DFT results

Task: estimate the r2SCAN+rVV10 result for HgIn4Te2Se (P2/m).
Answer: volume 27.6 Å3/atom

Q: What does r2SCAN shifted to the HSE06 gap+SOC give for BiCsF4 (Cmcm, No. 63)?
A: The lowest photon energy with direct absorption coefficient α_dir ≥ 1 μm⁻¹ is 3.64 eV, the calculated onset energy in excess of the band gap E_g is 0.00 eV, the lowest photon energy with direct absorption coefficient α_dir ≥ 10 μm⁻¹ is 4.88 eV, the direct absorption coefficient at 589 nm is 0.00 per μm and the ideal solar cell efficiency η (thickness L = 0.5 μm, direct absorption) is 0.7 %.

Task: estimate the r2SCAN+D3(BJ)-ATM+SOC result for CsS2SeTi (P-1, No. 2).
Answer: calculated minimum direct energy gap 1.157 eV

Q: What does r2SCAN+rVV10 give for C5H7NO5S (P21/c, No. 14)?
A: The formation energy from the elements is -0.49 eV per atom.

Q: What does DFT-r2SCAN give for CdCr4MgSe8 (F-43m, No. 216)?
A: The Cd 4d PDOS per atom integrated over occupied states is 10, the VBM-referenced center of mass of the occupied Cd 4d partial DOS is -8.39 eV, the Cr 3d PDOS per atom integrated over occupied states is 4.7, the VBM-referenced center of mass of the occupied Cr 3d partial DOS is -2.02 eV, the Se 4p PDOS per atom integrated over occupied states is 4.8 and the VBM-referenced center of mass of the occupied Se 4p partial DOS is -2.63 eV.

Q: What does r2SCAN+rVV10 give for the (101) surface of Ca10Bi4O3 (I4/mmm) (ending in half a plane of CaO over Ca, CaO and Ca and, on the other side, ending in half a plane of CaO over Ca)?
A: The surface energy averaged over both terminations is 0.59 J/m^2 and the tensile surface stress averaged over both faces and all in-plane directions is 1.3 N/m.

Task: estimate the DFT-r2SCAN result for O12Ru2Y5 (C2/m, No. 12).
Answer: one-dimensional rms displacement of Y atoms at 298 K 0.064 Å, one-dimensional rms displacement of Ru atoms at 298 K 0.056 Å and one-dimensional rms displacement of O atoms at 298 K 0.075 Å

Q: What does r2SCAN shifted to the HSE06 gap give for CaNb2O8Pa (I-4, No. 82)?
A: The ordinary index n_o at 589 nm (E ⊥ c) is 2.40 and the refractive index along the c axis at 589 nm is 2.28.